Computed values

Q: What does HISS give for cubic AuPt₆Sb (Fm-3m)?
A: The cell volume V (32 atoms) is 507.5 Å³.

Q: What does PBEsol give for orthorhombic ZnHg₂STe₂ (Imm2)?
A: The unit cell volume is 348.2 Å³ and the number of atoms in the cell is 12.

Task: estimate the r2SCAN result for orthorhombic K₃RbC₄O₄ (Amm2).
Answer: cell volume (24 atoms) 404.8 Å³ and volume per atom 16.87 Å³

Task: estimate the r²SCAN+SOC result for monoclinic W₂Al₂O₇ (C2/m).
Answer: volume of the unit cell (Z = 2) 244.1 Å³

Task: estimate the r2SCAN result for tetragonal Ga₅CoYb (P4/mmm).
Answer: unit cell volume (Z = 1) 115.8 Å³

Task: estimate the HSE06 result for corundum-type In₂O₃ (R-3c).
Answer: unit cell volume (hexagonal axes) 380.4 Å³ and number of formula units Z 6

Q: What does PBEsol give for tetragonal Ga₅InAg (P4/mmm)?
A: The unit cell volume (Z = 1) is 136.9 Å³ and the volume per atom is 19.56 Å³.

Task: estimate the vdW-DF-cx result for sulvanite NbCu₃Se₄ (P-43m).
Answer: unit cell volume 175.8 Å³ and number of formula units Z 1

Q: What does r²SCAN+rVV10 give for MgMn5Te8 (P-3m1)?
A: The cell volume is 376.0 Å³ and the number of formula units Z is 1.

Q: What does r²SCAN+D3(BJ) give for zinc-blende GaN (F-43m)?
A: The conventional cell volume (Z = 4) is 92.86 Å³ and the volume per atom is 11.61 Å³.

Task: estimate the PET-OMAD-S (machine-learned potential) result for trigonal ZnHgSSe (P3m1).
Answer: unit-cell volume (8 atoms) 189.9 Å³

Task: estimate the r2SCAN result for Pb2WO5 (C2/m).
Answer: unit cell volume (Z = 4) 564.8 Å³ and volume per atom 17.65 Å³

Task: estimate the PBEsol result for tetragonal Co₂IrTa (P4/mmm).
Answer: unit-cell volume 50.76 Å³, number of atoms in the cell 4 and volume per atom 12.69 Å³

Q: What does rev-vdW-DF2 give for cubic CSe₂ (Pa-3)?
A: The conventional cell volume is 353.6 Å³ and the number of formula units Z is 4.

Task: estimate the PBEsol result for L21 AlZnCu₂.
Answer: unit cell volume (16 atoms) 200.7 Å³

Task: estimate the r²SCAN+U result for spinel Co₂ZnO₄.
Answer: volume of the unit cell (Z = 8) 525.3 Å³